With r2SCAN, we obtain for Al1 Ho1 Pd1 [Pnma, no. 62] a unit cell volume of 233.0 Å³ and a number of formula units Z of 4. With PET-OMAD-S+D3(BJ) (machine-learned potential), we obtain for fluorite-type strontium bromide a unit cell volume of 373.9 Å³ and a number of atoms in the cell of 12.